Calculations on W3TaSe8 [Pmm2, #25] with rev-vdW-DF2 yield a unit cell volume (Z = 1) of 250.7 Å³. Calculations on GeZn2PSb [P4mm, #99] with PBE yield a unit-cell volume of 113.4 Å³ and a number of atoms in the cell of 5. Calculations on PtLiH2 [P4/mmm, #123] with PBEsol yield a unit cell volume of 34.72 Å³ and a number of atoms in the cell of 4. With r2SCAN+rVV10, we obtain for YCa5Te6 [C2/m, #12] a conventional cell volume of 747.8 Å³ and a number of formula units Z of 2. Calculations on SnSrHf2O6 [P4/mmm] with MACE-MPA-0 (machine-learned potential) yield a volume of the unit cell of 142.0 Å³ and a number of formula units Z of 1. Calculations on BaSrAuZn [R3m] with SevenNet-l3i5 (machine-learned potential) yield a unit cell volume (hexagonal axes, Z = 3) of 465.1 Å³. Calculations on beta-chromium(III) phosphate with r2SCAN (remark: not the ground state) yield a conventional cell volume (24 atoms) of 247.0 Å³. With HSE06, we obtain for ZnCdMgTe3 [Imm2, #44] a unit cell volume of 391.7 Å³ and a number of atoms in the cell of 12.